First-principles data

1. GaGeO3 [P-31m]: a calculation of effective masses (r²SCAN on HSE06's structure, without spin-orbit coupling) distance from the electrons' edge to the other spin's 0.00 eV, electrons' distance to the next band at their edge 3.31 eV, holes' least distance to the next band, among the states near their edge 0.88 eV, hole mass in the lightest direction 0.47 mₑ, hole mass in the heaviest direction 2.00 mₑ, distance from the holes' edge to the other spin's 0.00 eV